Calculated properties

MgThBr6 in P-31m by SevenNet-l3i5+D3(BJ) (machine-learned potential) → cell volume (8 atoms) 270.3 Å³, volume per atom 33.79 Å³
ZnPbSSe in P3m1 by rev-vdW-DF2 → cell volume (4 atoms) 113.4 Å³, volume per atom 28.36 Å³
3R-MoSSe in R3m by PBE+D3(BJ) → cell volume (hexagonal axes, Z = 3) 164.9 Å³, volume per atom 18.32 Å³
In2GaN3 in No. 156 by GGA-PBEsol → cell volume 169.3 Å³, number of atoms in the cell 12
FeCoNi2 in No. 25 by PET-OMat-S (machine-learned potential) → cell volume 87.84 Å³, number of formula units Z 2, volume per atom 10.98 Å³
SiSe2 in Ibam by r²SCAN → cell volume 367.0 Å³, number of formula units Z 4
Ag12Bi3Sn in No. 123 by vdW-DF → cell volume (Z = 1) 358.4 Å³
Lu2FeAl3 in No. 166 by GGA-PBE → cell volume (hexagonal axes, Z = 3) 330.5 Å³, volume per atom 18.36 Å³
chalcopyrite AgTlSe2 in No. 122 by HISS → cell volume (Z = 4) 460.4 Å³
VTaC2 in No. 99 by BEEF-vdW → cell volume 123.6 Å³, number of formula units Z 3
Ag4SeO5 in No. 87 by PET-OMAD-S (machine-learned potential) → cell volume 248.8 Å³, number of atoms in the cell 20
Hg2GeTe4 in No. 82 by r²SCAN → cell volume 470.3 Å³, number of atoms in the cell 14
ScFeH7 in R3m by r²SCAN → cell volume (hexagonal axes, 27 atoms) 187.9 Å³
Cs2Te5 in No. 12 by GGA-PBEsol → cell volume 563.7 Å³, number of formula units Z 2, volume per atom 40.26 Å³
SrMg2F6 in No. 162 by r²SCAN → cell volume (Z = 1) 122.6 Å³, volume per atom 13.62 Å³
UFe3B2 in P6/mmm by r²SCAN → cell volume 65.28 Å³, number of formula units Z 1